PBEsol+D3 predicts that NdP (space group Fm-3m) (remark: other calculations of this phase find no net moment) has a magnetic moment of 3.03 μB/formula unit.

r²SCAN predicts that VCrSb4 (space group P4/nbm) has a net magnetic moment per formula unit of 2.76 μB.

r²SCAN gives TiCo3 (space group R-3m) (remark: doubtful) a total magnetic moment of 2.82 μB per formula unit.

r²SCAN gives orthorhombic PdLi2S2 (space group Cmc21, orthorhombic) a magnetic moment of 0.00 μB/formula unit.

HSE06+D3 predicts that orthorhombic GaSeBr (space group Pmn21, orthorhombic) has a magnetic moment of 0.00 μB/formula unit.

GGA-PBE gives orthorhombic Mg3ScLa4 (space group Cmmm, orthorhombic) a magnetic moment of 0.00 μB per formula unit.

GGA-PBEsol gives monoclinic TiZr2Hf2C3N2 (space group C2/m, monoclinic) a total spin moment per formula unit of 0.00 μB.

r²SCAN+rVV10 gives monoclinic Ga4Tb3Pr2 (space group P21/c, monoclinic) (remark: 4f moments left out) a net moment per formula unit of 0.00 μB.